Calculated properties

Task: estimate the DFT (PBEsol) result for lithium ytterbium manganese phosphide (LiYbMn2P2) (#164) (remark: not the ground state; doubtful).
Answer: min. optical phonon freq. at Γ (imag. as negative) 126.8 cm^-1

Task: estimate the DFT (PBEsol) result for the Mo-Pt compound MoPt2 (#71) ((100) biaxial strain, ε = +0.8%).
Answer: min. optical phonon freq. at Γ (imag. as negative) 107.6 cm^-1